Computed values

With DFT-r2SCAN, we obtain for hexagonal Ba3Co(CN)3 (space group No. 176) (temperature: 300 K) a cubic anharmonic force as a percentage of the harmonic force at classical thermal displacements of 18.

With r2SCAN+rVV10, we obtain for Ba2Cd2As3 (space group C2/m) (at 300 K) a cubic anharmonic force as a percentage of the harmonic force at classical thermal displacements of 22, a % of heat-carrying phonon scattering from 4ph processes of 6 and a percentage contribution of tunneling to thermal conductivity of 8.

Calculations on monoclinic Cd2Ge2As3P (space group No. 5) (temperature: 300 K) with r2SCAN+rVV10 yield a cubic anharmonic force as a percentage of the harmonic force at classical thermal displacements of 18, a % of heat-carrying phonon scattering from 4ph processes of 13 and a percentage contribution of tunneling to thermal conductivity of 1.

With r2SCAN+U, we obtain for monoclinic Ti(SO3)2 (space group No. 14) (temperature: 300 K) a cubic anharmonic force as a percentage of the harmonic force at classical thermal displacements of 14.

With r2SCAN+rVV10, we obtain for orthorhombic SiS2 (space group Ibam) (at 600 K) a cubic anharmonic force as a percentage of the harmonic force at classical thermal displacements of 21, a % of heat-carrying phonon scattering from 4ph processes of 30 and a percentage contribution of tunneling to thermal conductivity of 3.

Calculations on artroeite (PbAl(OH)2F3) (temperature: 300 K) with r2SCAN+rVV10 yield a cubic anharmonic force as a percentage of the harmonic force at classical thermal displacements of 17, a % of heat-carrying phonon scattering from 4ph processes of 8 and a percentage contribution of tunneling to thermal conductivity of 11.

Calculations on triclinic NaPO3 (space group No. 2) (temperature: 300 K) with DFT-r2SCAN yield a cubic anharmonic force as a percentage of the harmonic force at classical thermal displacements of 14.

Calculations on hexagonal AcBr3 (space group No. 176) (temperature: 600 K) with r2SCAN+rVV10 yield a cubic anharmonic force as a percentage of the harmonic force at classical thermal displacements of 26, a % of heat-carrying phonon scattering from 4ph processes of 10 and a percentage contribution of tunneling to thermal conductivity of 18.

With DFT-r2SCAN, we obtain for tetragonal Ta5Ge3 (space group No. 140) (temperature: 600 K) a cubic anharmonic force as a percentage of the harmonic force at classical thermal displacements of 16, a % of heat-carrying phonon scattering from 4ph processes of 7 and a percentage contribution of tunneling to thermal conductivity of 4.

With DFT-r2SCAN, we obtain for orthorhombic HgZnS2 (space group No. 31) (temperature: 300 K) a cubic anharmonic force as a percentage of the harmonic force at classical thermal displacements of 24, a % of heat-carrying phonon scattering from 4ph processes of 31 and a percentage contribution of tunneling to thermal conductivity of 8.

With DFT-r2SCAN, we obtain for Rb2YPuO6 (space group Fm-3m) (at 600 K) a cubic anharmonic force as a percentage of the harmonic force at classical thermal displacements of 21, a % of heat-carrying phonon scattering from 4ph processes of 17 and a percentage contribution of tunneling to thermal conductivity of 10.

Calculations on cubic Sr2NF (space group No. 227) (temperature: 300 K) with DFT-r2SCAN yield a cubic anharmonic force as a percentage of the harmonic force at classical thermal displacements of 17, a % of heat-carrying phonon scattering from 4ph processes of 13 and a percentage contribution of tunneling to thermal conductivity of 18.

With DFT-r2SCAN, we obtain for 3R-CuInO2 (temperature: 300 K) a cubic anharmonic force as a percentage of the harmonic force at classical thermal displacements of 19, a % of heat-carrying phonon scattering from 4ph processes of 10 and a percentage contribution of tunneling to thermal conductivity of 0.00.

With r2SCAN+U, we obtain for MnGaMoO6 (space group P42nm) (at 600 K) a cubic anharmonic force as a percentage of the harmonic force at classical thermal displacements of 19, a % of heat-carrying phonon scattering from 4ph processes of 7 and a percentage contribution of tunneling to thermal conductivity of 11.

With DFT-r2SCAN, we obtain for tetragonal BaLa2CoS5 (space group No. 140) (temperature: 600 K) a cubic anharmonic force as a percentage of the harmonic force at classical thermal displacements of 26, a % of heat-carrying phonon scattering from 4ph processes of 14 and a percentage contribution of tunneling to thermal conductivity of 31.

With r2SCAN+rVV10, we obtain for tetragonal HgCdTe2 (space group No. 115) (temperature: 300 K) a cubic anharmonic force as a percentage of the harmonic force at classical thermal displacements of 25, a % of heat-carrying phonon scattering from 4ph processes of 44 and a percentage contribution of tunneling to thermal conductivity of 8.

Calculations on Ca3GeSe4 (space group Pmm2) (at 300 K) with r2SCAN+rVV10 yield a cubic anharmonic force as a percentage of the harmonic force at classical thermal displacements of 21, a % of heat-carrying phonon scattering from 4ph processes of 16 and a percentage contribution of tunneling to thermal conductivity of 11.

With r2SCAN+U, we obtain for rhombohedral Sr6YFe(BO3)6 (space group No. 148) (temperature: 600 K) a cubic anharmonic force as a percentage of the harmonic force at classical thermal displacements of 19, a % of heat-carrying phonon scattering from 4ph processes of 17 and a percentage contribution of tunneling to thermal conductivity of 45.

Calculations on rock-salt BaSe (temperature: 300 K) with r2SCAN+rVV10 yield a cubic anharmonic force as a percentage of the harmonic force at classical thermal displacements of 19, a % of heat-carrying phonon scattering from 4ph processes of 18 and a percentage contribution of tunneling to thermal conductivity of 0.00.

With r2SCAN+U, we obtain for triclinic Ba2Fe3O8 (space group No. 2) (temperature: 600 K) a cubic anharmonic force as a percentage of the harmonic force at classical thermal displacements of 24, a % of heat-carrying phonon scattering from 4ph processes of 14 and a percentage contribution of tunneling to thermal conductivity of 27.

With DFT-r2SCAN, we obtain for tetragonal Hf2ZrPt4Sb4 (space group No. 121) (temperature: 300 K) a cubic anharmonic force as a percentage of the harmonic force at classical thermal displacements of 15, a % of heat-carrying phonon scattering from 4ph processes of 3 and a percentage contribution of tunneling to thermal conductivity of 1.

Calculations on AlGeP (space group P3m1) (at 600 K) with DFT-r2SCAN yield a cubic anharmonic force as a percentage of the harmonic force at classical thermal displacements of 21, a % of heat-carrying phonon scattering from 4ph processes of 14 and a percentage contribution of tunneling to thermal conductivity of 1.

Calculations on 2H-LiNbS2 (space group P63/mmc) (at 300 K) with DFT-r2SCAN yield a cubic anharmonic force as a percentage of the harmonic force at classical thermal displacements of 14, a % of heat-carrying phonon scattering from 4ph processes of 8 and a percentage contribution of tunneling to thermal conductivity of 1.

Calculations on monoclinic RhSnTe (space group No. 14) (temperature: 300 K) with DFT-r2SCAN yield a cubic anharmonic force as a percentage of the harmonic force at classical thermal displacements of 16, a % of heat-carrying phonon scattering from 4ph processes of 4 and a percentage contribution of tunneling to thermal conductivity of 1.

Calculations on orthorhombic Mg2InPN4 (space group No. 31) (temperature: 600 K) with DFT-r2SCAN yield a cubic anharmonic force as a percentage of the harmonic force at classical thermal displacements of 19, a % of heat-carrying phonon scattering from 4ph processes of 5 and a percentage contribution of tunneling to thermal conductivity of 3.

Calculations on tetragonal AgGaSnS4 (space group No. 82) (temperature: 600 K) with r2SCAN+rVV10 yield a cubic anharmonic force as a percentage of the harmonic force at classical thermal displacements of 27, a % of heat-carrying phonon scattering from 4ph processes of 33 and a percentage contribution of tunneling to thermal conductivity of 10.

With r2SCAN+rVV10, we obtain for cubic BaSr3Te4 (space group No. 221) (temperature: 600 K) a cubic anharmonic force as a percentage of the harmonic force at classical thermal displacements of 27, a % of heat-carrying phonon scattering from 4ph processes of 22 and a percentage contribution of tunneling to thermal conductivity of 8.

With r2SCAN+U, we obtain for laihunite (Fe3Si2O8) (temperature: 300 K) a cubic anharmonic force as a percentage of the harmonic force at classical thermal displacements of 14, a % of heat-carrying phonon scattering from 4ph processes of 4 and a percentage contribution of tunneling to thermal conductivity of 7.

With r2SCAN+U, we obtain for Ba3MnHf2O9 (space group P-3m1) (at 300 K) a cubic anharmonic force as a percentage of the harmonic force at classical thermal displacements of 13, a % of heat-carrying phonon scattering from 4ph processes of 5 and a percentage contribution of tunneling to thermal conductivity of 5.

Calculations on rhombohedral Ba2La2NiTe2O12 (space group No. 148) (temperature: 600 K) with r2SCAN+U yield a cubic anharmonic force as a percentage of the harmonic force at classical thermal displacements of 21, a % of heat-carrying phonon scattering from 4ph processes of 12 and a percentage contribution of tunneling to thermal conductivity of 27.

With r2SCAN+U, we obtain for triclinic NbV2O6 (space group No. 1) (temperature: 300 K) a cubic anharmonic force as a percentage of the harmonic force at classical thermal displacements of 14, a % of heat-carrying phonon scattering from 4ph processes of 3 and a percentage contribution of tunneling to thermal conductivity of 4.

With r2SCAN+rVV10, we obtain for γ-InSe (temperature: 300 K) a cubic anharmonic force as a percentage of the harmonic force at classical thermal displacements of 19, a % of heat-carrying phonon scattering from 4ph processes of 15 and a percentage contribution of tunneling to thermal conductivity of 0.00.